BiCu2AlSe4 (space group I-42m) / r2SCAN+rVV10 / volume: 24 Å³/atom
Ca$_6$Au$_2$NS (space group P2$_1$/c) / r2SCAN+rVV10 / field gradient Vzz (N): -0.42 ×10²¹ V/m² / field gradient's asymmetry (N): 0.84 / quadrupole coupling size (N): 0.206 MHz / highest NQR line (N): 0.197 MHz / field gradient Vzz (S): -0.46 ×10²¹ V/m² / field gradient's asymmetry (S): 0.71
Ag2NiMn2S6 (space group C2/m) / r2SCAN / electrons per atom (filled shells, S 3p): 4.7 / band centre from the valence band top (filled shells, S 3p): -3.36 eV
ScZr$_5$ (space group Amm2) / r2SCAN / elastic constant (C11): 148 GPa / elastic constant (C12): 51.1 GPa / elastic constant (C13): 61.6 GPa / elastic constant (C22): 154 GPa / elastic constant (C23): 54.3 GPa / elastic constant (C33): 150 GPa
Ca$_2$CuO$_3$ (space group Immm) / optB86b-vdW / formation energy: -2.4 eV/atom
MgGa$_2$Se$_4$ (space group P$\bar{4}$2m) / PET-OMAD-S (machine-learned potential) / shear modulus (Hill average): 19.67 GPa / Young's modulus (Hill average): 50.65 GPa / elastic constant C11: 61.05 GPa / elastic constant C12: 42.86 GPa / elastic constant C13: 26.23 GPa / elastic constant C33: 51.65 GPa
AgTaO$_3$/YScO$_3$ (substrate: La$_{0.5}$Bi$_{0.5}$ScO$_3$(001)) / a dielectric-dependent hybrid with spin–orbit coupling (remark: this method failed a lab check: barrier for electrons) / electron barrier from the first layer into the second: 2.538 eV
C$_{17}$H$_{11}$Cl$_2$CuHgN$_5$ (space group P$\bar{1}$) / r2SCAN+rVV10 / nearest neighbours (C–H): 1.08 Å / nearest neighbours (C–N): 1.16 Å / nearest neighbours (Cu–N): 1.93 Å / nearest neighbours (Hg–C): 2.04 Å / nearest neighbours (Cu–Cl): 2.27 Å
CrS$_2$ (space group I$\bar{4}$2d) / r2SCAN+rVV10 / bulk modulus: 22 GPa
Ce$_2$Tc$_3$Cu (space group C2/m) / r2SCAN / mean Bader basin volume (Ce): 18.9 Å³ / mean Bader basin volume (Tc): 18.3 Å³ / mean Bader basin volume (Cu): 14.7 Å³
BaPt4As6 (space group C2/c) / r2SCAN / nearest neighbours (As–As): 2.43 Å / nearest neighbours (Pt–As): 2.46 Å / nearest neighbours (Ba–Pt): 2.97 Å
Sr$_3$GeN$_3$ (space group R$\bar{3}$) / r2SCAN with spin–orbit coupling (remark: The undoped crystal's own electrons and holes change the coefficient by 10 μV/K or more up to 10¹⁹ per cm³ at 600 K and up to 10²⁰ at 900 K, and the second set's often at heavier doping and lower temperature too. Those values, of which some even have their sign reversed, hang on the gap, and on giving electrons and holes the same relaxation time. r2SCAN usually makes a gap too narrow. HSE06 gives these bands a gap of 0.79 eV) / undoped Seebeck coefficient with scattering by density of states (300 K): -472 μV/K / undoped Seebeck coefficient with scattering by density of states (600 K): -296 μV/K / undoped Seebeck coefficient with scattering by density of states (900 K): -221 μV/K